Calculations on trigonal HgSnS [P3m1, No. 156] with r2SCAN+rVV10 and r2SCAN (remark: signs depend on the cell's orientation) yield a piezo constant e15 of 0.13 C m⁻², a piezo constant e22 of -0.22 C m⁻², a piezo constant e31 of -0.10 C m⁻² and a piezo constant e33 of 0.63 C m⁻². Calculations on W–Si–P glass (55 at.% W, 21 at.% Si and 24 at.% P) with r2SCAN (remark: a learned potential made the glass) yield a vibrational specific heat (harmonic, T = 500 K) of 0.209 J g⁻¹ K⁻¹ and a vibrational specific heat (harmonic, T = 600 K) of 0.211 J g⁻¹ K⁻¹. With r2SCAN, we obtain for monoclinic NaAl(PO4)F [C2/c, No. 15] (600 K) a third-order anharmonic force in classically sampled thermal configurations as a percent of the harmonic force of 18, a four-phonon percentage of the total scattering rate of heat-carrying phonons of 22 and a percentage of lattice thermal conductivity from wave-like tunnelling of 28. Calculations on cubic Sr2AlRuO6 [Fm-3m, No. 225] with GW (G0W0@r2SCAN) yield a computed minimum direct band gap of 1.93 eV, a QP weight at the VBM of 0.71 and a renormalisation factor Z at the conduction-band minimum of 0.71.